Calculated properties

At the DFT-PBEsol level, ZrW$_{3}$O$_{8}$ (Cm) shows a unit-cell volume of 304.5 Å³, a number of formula units Z of 2 and a volume per atom of 12.69 Å³.